First-principles data

Compound  Space group  Theory  Result
Pb2Na2Se3  C2/c, No. 15  r²SCAN+rVV10  unit cell volume 831.3 Å³; number of formula units Z 4; volume per atom 29.69 Å³
Ge2BiSbTe5  R3m, No. 160  rev-vdW-DF2  unit cell volume (hexagonal axes, Z = 3) 843.1 Å³; volume per atom 31.23 Å³
LuNaSe2  R-3m, No. 166  mBEEF  volume of the unit cell (hexagonal axes, Z = 3) 291.1 Å³; volume per atom 24.26 Å³
GaYTe3  Cmc21, No. 36  rVV10  unit cell volume (Z = 4) 696.6 Å³; volume per atom 34.83 Å³
ZrAs2O5  P21/c, No. 14  r²SCAN+rVV10  conventional cell volume (64 atoms) 917.1 Å³; volume per atom 14.33 Å³
CuAu-ordered AgInSe2  P-4m2  r²SCAN+rVV10  unit cell volume (4 atoms) 110.2 Å³; volume per atom 27.54 Å³
cadmium titanate  R3c, No. 161  GGA-PBEsol  volume of the conventional unit cell (hexagonal axes, Z = 6) 336.0 Å³; volume per atom 11.20 Å³
Ag2Te  F-43m  r²SCAN  unit cell volume 287.8 Å³; number of formula units Z 4
CrWN  P4/nmm, No. 129  PET-OMat-S (machine-learned potential)  conventional cell volume (Z = 2) 64.49 Å³; volume per atom 10.75 Å³
CaAgAl4  F-43m  AM05  unit cell volume (24 atoms) 463.1 Å³
Sn6Ag9Pt2Li7  Pmm2, No. 25  r²SCAN  unit-cell volume 419.3 Å³; number of formula units Z 1; volume per atom 17.47 Å³
Cs3TeI  Pnma  GGA-PBE  unit cell volume 1188 Å³; number of atoms in the cell 20
α-VIr  Cmmm  GGA-PBE  volume of the unit cell (8 atoms) 110.5 Å³
GaAuNiSr  R3m, No. 160  r²SCAN+rVV10  unit cell volume (hexagonal axes) 254.9 Å³; number of formula units Z 3
Sn6SSeTe4  P-3m1, No. 164  vdW-DF2  unit cell volume 412.6 Å³; number of formula units Z 1
B20 cobalt monogermanide  P213, No. 198  DFT-LDA  cell volume 92.69 Å³; number of atoms in the cell 8
strontium stannate  Cmcm, No. 63  rigid-ion Morse (force field)  unit cell volume 266.8 Å³; number of formula units Z 4
M'-yttrium tantalate  P2/c, No. 13  MACE-MPA-0 (machine-learned potential)  cell volume (Z = 2) 152.8 Å³
Ta4Nb2Al7  R3m  SevenNet-l3i5 (machine-learned potential)  unit-cell volume (hexagonal axes, Z = 3) 643.5 Å³; volume per atom 16.50 Å³
AlMgCa3  Pm-3m, No. 221  r²SCAN  unit cell volume (15 atoms) 469.2 Å³
Hf2GeN  P63/mmc, No. 194  r²SCAN  volume of the conventional unit cell 121.4 Å³; number of formula units Z 2
CuLiCl2  R-3m, No. 166  r²SCAN  cell volume (hexagonal axes, 12 atoms) 199.6 Å³
ZnAl2HfN4  I-42m  DFT-LDA  cell volume V 184.0 Å³; number of formula units Z 2
CoMoP  Pnma, No. 62  r²SCAN  volume of the unit cell 143.4 Å³; number of formula units Z 4